r²SCAN+rVV10 predicts that the (010) surface of CsPO2S (P-1) (ending in S over Cs, from the bulk band edges) has a conduction band minimum below the vacuum level of 0.9 eV.

HSE06 predicts that the Cr$_2$TeO$_6$ (001) surface (P4$_2$/mnm, no. 136) (top layer CrO$_2$, then TeO$_2$, from the bulk band edges) has a conduction band minimum below the vacuum level of 2.8 eV.

r²SCAN predicts that the Ba$_3$Mn$_2$IrO$_9$ (10-14) surface (R-3m, no. 166) (top layer a half-occupied layer of O, then Mn$_2$O$_2$, from the bulk band edges) has a conduction band minimum below the vacuum level of 5.3 eV.

GGA-PBEsol predicts that the Sr$_2$SiO$_4$ (110) surface (P2$_1$/m, no. 11) (7.7-Å-thick slab) has a conduction band minimum below the vacuum level of 1.1 eV.

HSE06 predicts that the Cu$_2$HgGeSeS$_3$ (110) surface (Cm, no. 8) (top layer a half-occupied layer of Hg, then Se, from the bulk band edges) has a conduction band minimum below the vacuum level of 4.3 eV.

r²SCAN+rVV10 predicts that the (100) surface of VTe4 (P4/mcc) (ending in Te over Te and V, from the bulk band edges) has a conduction band minimum below the vacuum level of 4.5 eV.

LAK predicts that a sheet of GaB3N2P2 (+2% uniaxial strain in its plane, at right angles to a shortest lattice vector) (remark: doubtful) has a conduction band minimum below the vacuum level of 3.3 eV.

LDA predicts that the BiInO$_3$ (001) surface (Pnma, no. 62) (11.2-Å-thick slab) has a conduction band minimum below the vacuum level of 3.1 eV.

r²SCAN gives the CaZrGeO$_5$ (10-2) surface (P-1, no. 2) (top layer O, then O and O, from the bulk band edges) a conduction band minimum below the vacuum level of 3.6 eV.

HSE06 predicts that the ordered Ga$_{0.5}$Al$_{0.5}$Bi (11-20) surface (R3m, no. 160) (11.2-Å-thick slab) has a conduction band minimum below the vacuum level of 3.9 eV.

r²SCAN gives the Sr$_2$PdO$_3$ (101) surface (Immm, no. 71) (top layer Sr, then O, from the bulk band edges) a conduction band minimum below the vacuum level of 1.7 eV.

r²SCAN+rVV10 gives the (110) surface of AgInSeS (Cc) (ending in Se over In, from the bulk band edges) a conduction band minimum below the vacuum level of 5.1 eV.

TASK gives a 2D form of Sb$_6$Se$_4$Te$_5$ (C2/m, no. 12) (2-layer-thick film) a conduction band minimum below the vacuum level of 4.1 eV.

GGA-PBEsol predicts that the (110) surface of Cu2HgSnS4 (Pmn21) (10.1 Å film) has a conduction band minimum below the vacuum level of 4.5 eV.

r²SCAN+rVV10 predicts that the (100) surface of Bi3O2Se3 (I4/mmm) (ending in Bi3O2Se3 over Bi3O2Se3, from the bulk band edges) has a conduction band minimum below the vacuum level of 4.0 eV.

HLE16 gives the Ga$_2$SnTe (110) surface (I-42d, no. 122) (6.5-Å-thick slab) a conduction band minimum below the vacuum level of 4.8 eV.